Simulation summary

| Compound | Symmetry | Functional | ΔE_hull [meV/atom] | E_coh [eV per atom] | Density of states at the Fermi level [per eV per atom] | Unrenormalised electronic heat capacity coefficient [mJ/(mol K²)] | Density ρ [g/cc] |
|---|---|---|---|---|---|---|---|
| AlIn2Pd2 | P-3m1 | r²SCAN | 39 | 3.94 | 0.24 | 2.80 | 8.46 |
| Pd3Ba2As | Pmm2 | r²SCAN | 96 | 3.97 | 0.45 | 6.36 | 7.06 |